DFT results

HfGeO4 (I41/a); PBEsol; unit-cell volume (Z = 4) 247.0 Å³
Fe2CoNi9 (P4/mmm); LDA; cell volume V (Z = 1) 122.0 Å³
Y3AsS2 (Immm); r2SCAN; volume of the conventional unit cell (12 atoms) 268.0 Å³
CaPbTl2Se2Br2 (R3m); r2SCAN+rVV10; cell volume (hexagonal axes, 24 atoms) 761.4 Å³
V2SiO5 (P-1); r2SCANh; cell volume (32 atoms) 330.6 Å³; volume per atom 10.33 Å³
PtAl5 (P-3m1); r2SCAN; volume of the conventional unit cell 94.22 Å³; number of formula units Z 1; volume per atom 15.70 Å³
CsBaCrF5 (I4/mmm); r2SCAN+U+rVV10; volume of the unit cell 571.5 Å³; number of atoms in the cell 32
PbVO2S (P4/mmm); MACE-MPA-0 (machine-learned potential); conventional cell volume 80.22 Å³; number of formula units Z 1
Ba2Ag6In (P-3m1); r2SCAN; unit cell volume (9 atoms) 224.6 Å³
Bi4Te (P-3m1); PBEsol; unit cell volume 511.4 Å³; number of formula units Z 3
Ba2N2H (C2/c); BEEF-vdW; unit-cell volume 431.4 Å³; number of atoms in the cell 20; volume per atom 21.57 Å³
P4O8 (C2/c); r2SCAN+rVV10; unit cell volume (48 atoms) 633.6 Å³